DFT results

LaCu2Sn2 (C2/m) | r²SCAN | Im ε_inter at ħω = 3 eV: 15 | Im ε_inter at ħω = 5 eV: 11
yttrium copper sulfide Y3CuS (No. 62) | r²SCAN | Im ε_inter at ħω = 0.5 eV: 48 | Im ε_inter at ħω = 0.75 eV: 38 | Im ε_inter at ħω = 1 eV: 36 | Im ε_inter at ħω = 1.25 eV: 23 | Im ε_inter at ħω = 1.5 eV: 20 | Im ε_inter at ħω = 2 eV: 11